Simulation summary

| compound | space group | method | result |
|---|---|---|---|
| C4H8N10O8 | P-1 | rVV10 | volume of the unit cell 289.6 Å³; number of formula units Z 1 |
| WRh2 | Cmcm | r²SCAN | unit-cell volume (12 atoms) 171.2 Å³ |
| Pd5Ga2Si | Pbam | r²SCAN | cell volume V 231.5 Å³; number of formula units Z 2 |
| RbKNaAuF6 | F-43m | LDA | unit cell volume (Z = 4) 601.3 Å³ |